| Formula | Space group | Theory | Remark | Result |
|---|---|---|---|---|
| CsGdO2 | R3m | r²SCAN | - | unit cell volume (hexagonal axes, 12 atoms) 230.2 Å³ |
| half-Heusler niobium iron antimonide | - | GGA-PBEsol | - | unit cell volume 204.1 Å³; number of formula units Z 4 |
| BaIr4Al4 | P4/nmm | r²SCAN | - | unit-cell volume (Z = 2) 315.4 Å³ |
| Ca1 Ge2 Pd2 | I4/mmm | GGA-PBEsol | - | volume of the conventional unit cell (Z = 2) 184.2 Å³ |
| Ba1 Ni1 O4 Sr2 | C2/c | rigid-ion Morse (force field) | - | volume of the unit cell (Z = 4) 544.4 Å³ |
| LiAu3 | Pm-3m | GGA-PBE | - | unit cell volume (Z = 1) 66.92 Å³ |
| In2 Si1 Te4 Zn1 | I$\bar{4}$2m | vdW-DF-cx | - | volume of the unit cell (16 atoms) 460.6 Å³ |
| B2 Lu1 Na1 Pd6 | Fm$\bar{3}$m | r²SCAN | - | unit cell volume (40 atoms) 600.8 Å³; volume per atom 15.02 Å³ |
| Bi1 Ga1 N1 | R$\bar{3}$m | rev-vdW-DF2 | - | unit cell volume (hexagonal axes) 343.7 Å³; number of atoms in the cell 18 |
| Ga1 Ir2 Ni1 Zn2 Zr3 | Amm2 | r²SCAN | - | cell volume V 297.7 Å³; number of atoms in the cell 18 |
| HfNiSi4 | R-3m | r²SCAN+rVV10 | - | cell volume V (hexagonal axes) 275.1 Å³; number of atoms in the cell 18 |
| S5 Ti4 | I4/m | TM | - | volume of the unit cell 287.5 Å³; number of atoms in the cell 18 |
| As3 P2 Sb1 Sc6 | Cm | PET-OMat-S (machine-learned potential) | - | cell volume (Z = 2) 498.5 Å³ |
| As1 In6 P1 S4 | C2/m | GGA-PBEsol | - | conventional cell volume (Z = 2) 514.9 Å³ |
| rock-salt sodium bromide | Fm$\bar{3}$m | WC | - | unit cell volume (8 atoms) 210.8 Å³ |
| O6 Pb2 Sn1 Ti1 | I4mm | r²SCAN | - | cell volume V 260.2 Å³; number of atoms in the cell 20 |
| Co1 Pt1 Ta1 Zn1 | I$\bar{4}$m2 | r²SCAN | - | unit cell volume (8 atoms) 111.5 Å³ |
| Hf6Ge | C2/m | r²SCAN | - | unit-cell volume (140 atoms) 2936 Å³ |
| Bi$_{2}$O$_{2}$S (bismuth oxysulfide) | I4/mmm | r²SCAN+rVV10 | - | conventional cell volume 174.8 Å³; number of atoms in the cell 10; volume per atom 17.48 Å³ |
| NiGe (nickel germanide) | Pmmn | GGA-PBE | - | conventional cell volume 53.66 Å³; number of formula units Z 2; volume per atom 13.42 Å³ |
| Ag1 Fe1 Pt2 | P4/mmm | SevenNet-0 (machine-learned potential) | - | cell volume 60.23 Å³; number of atoms in the cell 4 |
| Ba2 Cd1 Pt2 Zn1 | C2/m | GGA-PBEsol | - | unit cell volume 631.7 Å³; number of formula units Z 4 |
| Cs$_{2}$Pt (cesium platinide) | P6$_{3}$/mmc | GGA-PBEsol | doubtful | volume of the unit cell (Z = 2) 212.8 Å³ |
| Cd2 Hg2 Te5 Zn1 | Imm2 | LDA | - | unit cell volume (20 atoms) 624.6 Å³ |